First-principles data

## Li$_{6}$Nb$_{2}$O$_{7}$ [P-1]
DFT-r2SCAN results
E_above_hull: 66 meV per atom
E$_{coh}$: 5.25 eV atom⁻¹
density ρ: 3.83 g/cc

## Al8P3Sb5 [P3m1]
DFT-HSE06 results
theoretical smallest direct gap: 0.687 eV

## Sc$_{6}$GaSb$_{2}$ [P-62m]
DFT-r2SCAN results
absorptive part of the interband relative permittivity at 3 eV: 10
absorptive part of the interband relative permittivity at 5 eV: 8.1

## Ca5Ag3 [I4/mcm], (101) surface, ending in Ca over Ca and Ag and, on the other side, ending in Ca over Ag
DFT-r2SCAN results
mean E$_{surf}$: 0.67 J m-2
mean direction-averaged surface stress (tensile positive): 0.6 N/m